{"compound": "Y8InSb3Te4", "space_group": "R-3m", "method": "r2SCAN+rVV10", "formation energy relative to the convex hull [meV/atom]": 12, "crystal binding energy relative to isolated atoms [eV/atom]": 4.91, "density of states at the Fermi energy [per eV per atom]": 0.30, "unrenormalized Sommerfeld coefficient γ_0 [mJ/(mol K²)]": 11.2, "theoretical density [g/cm3]": 5.99, "formation enthalpy with spin-orbit coupling [eV/atom]": -1.417}